First-principles data

Ag2Ba8Pd (C2/m)
functional: r²SCAN
average Bader charge of Ba: 0.68 e
average Bader charge of Pd: -1.96 e
average Bader charge of Ag: -1.76 e

GaLa4SSe2 (P2/m)
functional: r2SCAN+rVV10
average Bader charge of La: 1.54 e
average Bader charge of Ga: -1.76 e
average Bader charge of Se: -1.44 e
average Bader charge of S: -1.52 e

H9Ir2K3 (P63/mmc)
functional: r²SCAN
average Bader charge of K: 0.83 e
average Bader charge of Ir: 0.12 e
average Bader charge of H: -0.30 e

CsLuO8W2 (P2/c)
functional: r²SCAN
average Bader charge of Cs: 0.92 e
average Bader charge of Lu: 2.28 e
average Bader charge of W: 3.04 e
average Bader charge of O: -1.16 e

GeTe6V (C2/m)
functional: r2SCAN+rVV10
average Bader charge of Ge: 0.26 e
average Bader charge of V: 1.15 e
average Bader charge of Te: -0.23 e

CoLa8Pd2Rh (P2/m)
functional: r²SCAN
average Bader charge of La: 1.00 e
average Bader charge of Co: -1.88 e
average Bader charge of Rh: -2.13 e
average Bader charge of Pd: -2.00 e

Cu9NdSn4 (I4/mcm)
functional: r²SCAN
average Bader charge of Nd: 1.56 e
average Bader charge of Cu: -0.18 e
average Bader charge of Sn: 0.01 e

Cs2Pd2Se4U (C2/m)
functional: r2SCAN+rVV10
average Bader charge of Cs: 0.76 e
average Bader charge of Pd: 0.00 e
average Bader charge of U: 1.93 e
average Bader charge of Se: -0.86 e